DFT results

B3 ZnO
functional: PBE+D3(BJ)
volume of the conventional unit cell: 96.90 Å³
number of atoms in the cell: 8